| Crystal | Space group | Method | Remark | Magnetic moment [μB/formula unit] |
|---|---|---|---|---|
| Na5Li(C2O4)3 | P1, no. 1 | r2SCAN+rVV10 | - | 0.00 |
| Pd3Pt2Ni3 | R3m, no. 160 | DFT (r2SCAN) | another spin order may be lower | 4.30 |
| FeZrO4 | I41/a, no. 88 | r2SCAN+U | - | 0.00 |
| TlCoF5 | C2/c | r2SCAN+U | - | 0.00 |
| Ca3Y3Ni4Al6O24 | R-3c, no. 167 | DFT (r2SCAN) | - | 1.00 |
| Th4Pt2Cd3 | Cmmm | DFT (PBEsol) | - | 0.00 |
| Sc5Cr2C7 | Cmmm, no. 65 | DFT (r2SCAN) | - | 0.00 |
| Ca2Pt3O8 | R-3m | hybrid DFT (HSE06) | - | 0.00 |
| SbCoF6 | R-3 | PBEsol+SOC | other calculations of this phase find no net moment | 2.71 |
| CaPb2IrO6 | P21/c, no. 14 | DFT (r2SCAN) | - | 0.00 |
| beta-tungsten oxide (W10O29) | - | r2SCAN+U | the magnetic order is undecided | 0.24 |
| ThHg2 | P6/mmm, no. 191 | DFT (PBEsol) | - | 0.00 |